We ran MACE-MPA-0 (machine-learned potential) on RuCoB2 (space group P21/m) and found that its unit cell volume (8 atoms) is 70.84 Å³.
We ran r²SCAN on Mg6ZnIn5 (space group P2/m, #10) and found that its unit cell volume is 262.1 Å³, its number of formula units Z is 1 and its volume per atom is 21.84 Å³.
When Al5P3Se3 (space group Pmm2) is calculated with PET-MAD-S 1.6 (machine-learned potential), the unit-cell volume is 247.6 Å³, the number of atoms in the cell is 11 and the volume per atom is 22.51 Å³.
When KAu2PSe4 (space group I222, #23) is calculated with r²SCAN, the volume of the unit cell is 455.8 Å³ and the number of atoms in the cell is 16.
When Ba2HgMoO6 (space group I4/m, #87) is calculated with r²SCANh, the unit-cell volume (20 atoms) is 297.0 Å³.
When MnNi6Cu (space group P4/mmm) is calculated with HSE12, the unit cell volume is 93.24 Å³ and the number of atoms in the cell is 8.
When TaCr2N (space group Cmmm, #65) is calculated with r²SCAN, the unit cell volume (Z = 2) is 92.57 Å³ and the volume per atom is 11.57 Å³.
When GaAl4BAs6 (space group Cm, #8) is calculated with rMS-RPBEl, the unit cell volume is 521.9 Å³ and the number of atoms in the cell is 24.
When Ag2InGaSe4 (space group I-4) is calculated with PBEsol, the unit-cell volume (16 atoms) is 412.2 Å³ and the volume per atom is 25.76 Å³.
We ran PBEsol on TaTi3V2Cu2 (space group Pmm2) and found that its cell volume is 114.3 Å³, its number of formula units Z is 1 and its volume per atom is 14.29 Å³.
We ran PBE on CdZnSe2 (space group P-4m2, #115) and found that its volume of the conventional unit cell is 106.2 Å³ and its number of atoms in the cell is 4.
We ran PBEsol on GdLiS2 (space group R-3m, #166) and found that its unit-cell volume (hexagonal axes, Z = 3) is 240.3 Å³.
When Cs2MgGe3Se8 (space group P2_12_12_1, #19) is calculated with r²SCAN-L, the conventional cell volume is 1811 Å³ and the number of formula units Z is 4.
When CeAu4ZnGa (space group I-4m2, #119) is calculated with PBEsol, the unit cell volume is 254.1 Å³ and the number of formula units Z is 2.
When Zr3Cu2In (space group P4/mmm, #123) is calculated with PET-MAD-S 1.6 (machine-learned potential), the cell volume V is 112.1 Å³ and the number of formula units Z is 1.
When BaAgCuPb2 (space group P4/nmm, #129) is calculated with r²SCAN, the unit-cell volume (Z = 2) is 267.4 Å³.
When GeO2 (space group I4_1/amd, #141) is calculated with rigid-ion Morse (force field), the unit cell volume (Z = 4) is 122.3 Å³.
When CdHgZnS3 (space group P2_1, #4) is calculated with r²SCAN, the cell volume V (12 atoms) is 281.3 Å³ and the volume per atom is 23.44 Å³.
We ran SevenNet-0+D3(BJ) (machine-learned potential) on LaYTa2O8 (space group P2, #3) and found that its unit cell volume (Z = 1) is 157.6 Å³ and its volume per atom is 13.14 Å³.
We ran r²SCAN0 on L12 ThRh3 and found that its conventional cell volume (4 atoms) is 67.76 Å³.
When Cu3Au-type Ni3Sn is calculated with HSE06, the cell volume (4 atoms) is 50.00 Å³.
When TeSe (space group P3221) is calculated with PBE+D3(BJ), the cell volume V (6 atoms) is 167.4 Å³.
When HfZr9Zn2 (space group P4/mmm, #123) is calculated with r²SCAN, the volume of the unit cell is 257.2 Å³, the number of atoms in the cell is 12 and the volume per atom is 21.43 Å³.
When MgSn2ZnTe4 (space group C2/m) is calculated with PBEsol, the unit cell volume (16 atoms) is 441.5 Å³ and the volume per atom is 27.60 Å³.
When InGaSe2 (space group R3m) is calculated with r²SCAN+D3(BJ), the cell volume V (hexagonal axes) is 321.2 Å³, the number of atoms in the cell is 12 and the volume per atom is 26.77 Å³.
We ran r²SCAN on half-Heusler NbCoGe and found that its unit cell volume (Z = 4) is 182.3 Å³.
We ran r²SCAN+D3(BJ) on W2MoReSe8 (space group Imm2, #44) and found that its unit cell volume is 491.2 Å³, its number of formula units Z is 2 and its volume per atom is 20.47 Å³.
When SrMg2AgSi (space group I4mm, #107) is calculated with optPBE-vdW, the unit-cell volume is 238.8 Å³, the number of atoms in the cell is 10 and the volume per atom is 23.88 Å³.
We ran r²SCAN on Na3Rh2VSe6 (space group C2/m, #12) and found that its cell volume V is 494.2 Å³ and its number of atoms in the cell is 24.
We ran PBE on SrAgSeCl (space group P4/nmm, #129) and found that its cell volume V is 199.1 Å³, its number of formula units Z is 2 and its volume per atom is 24.88 Å³.
We ran PET-OMat-S (machine-learned potential) on Mn3Pd4 (space group C2/m, #12) (remark: not the ground state) and found that its volume of the unit cell is 213.4 Å³, its number of formula units Z is 2 and its volume per atom is 15.24 Å³.
When CsLaCdTe3 (space group Cmcm, #63) is calculated with HSE06, the volume of the conventional unit cell is 990.6 Å³ and the number of formula units Z is 4.